Simulation summary

Within r²SCAN0, LuCd4O(BO3)3 (Cm) is found to have a unit cell volume of 416.5 Å³, a number of formula units Z of 2 and a volume per atom of 11.57 Å³.
Within PBEsol, Fe4P5O13 (P-1) (remark: not the ground state; doubtful: the cells may be in different spin or electronic states, so their differences needn't come from the stated change) is found to have a volume of the conventional unit cell of 562.6 Å³, a number of formula units Z of 2 and a volume per atom of 12.79 Å³.
Within PBEsol, Ga4PAsSb2 (Cm) is found to have a unit cell volume (16 atoms) of 398.2 Å³.
Zn2In2S5 (R3m) was studied in r²SCAN+rVV10, where its unit cell volume (hexagonal axes) equals 588.3 Å³ and its number of atoms in the cell equals 27.
Within LDA, orthorhombic NiGe is found to have a volume of the conventional unit cell (8 atoms) of 102.3 Å³.
Y2ScAu (Imm2) was studied in r2SCAN, where its volume of the unit cell (Z = 2) equals 208.1 Å³ and its volume per atom equals 26.01 Å³.
Within LDA, ZnCu2GeTeSe3 (Cm) is found to have a unit cell volume (16 atoms) of 357.5 Å³ and a volume per atom of 22.34 Å³.
Within PBE, W2MoSi6 (C222) is found to have a volume of the conventional unit cell of 245.6 Å³ and a number of formula units Z of 2.